DFT results

At the r2SCAN level, Pr2Ti3O8Cl2 (Pbcn) shows a cell volume V of 874.8 Å³ and a number of atoms in the cell of 60.

According to r2SCAN, natisite-type Li2TiGeO5 has a cell volume V of 193.1 Å³, a number of atoms in the cell of 18 and a volume per atom of 10.73 Å³.

At the PET-OMat-S (machine-learned potential) level, NaAuO2 (C2/m) shows a cell volume V (8 atoms) of 113.0 Å³.

According to MACE-MPA-0 (machine-learned potential), MnCoGe (P63/mmc) has a cell volume V (6 atoms) of 75.58 Å³.